DFT results

YGe/ZnO(10-10) metal-semiconductor junction / r2SCAN with HSE06 band edges (remark: this method failed its lab check) / n-type barrier height: -0.24 eV / p-type barrier height: 2.74 eV
film of hexagonal InGaO₃(10-12) on cubic PbTe(100) / r2SCAN+rVV10 with HSE06 band edges / VBO (film − the substrate): -3.66 eV / CBO (film − the substrate): -0.746 eV
B₂MoSc (Amm2, orthorhombic) / PBEsol / lowest zone-center optical phonon frequency (negative if imaginary): 262.8 1/cm / λ_e-ph: 0.287 / electronic mean free path ℓ at 300 K: 8.730 nm
TaPdPt6 (P4/mmm) / r2SCAN / elastic tensor component C11: 394 GPa / elastic tensor component C12: 164 GPa / elastic tensor component C13: 225 GPa / elastic tensor component C33: 367 GPa / elastic tensor component C44: 124 GPa / elastic tensor component C66: 69.1 GPa